compound	space group	functional	result
ScLiH2F2	R3m	PBE+D3(BJ)	conventional cell volume (hexagonal axes, Z = 3) 186.6 Å³
bromellite (BeO)	-	WC	volume of the conventional unit cell (4 atoms) 27.97 Å³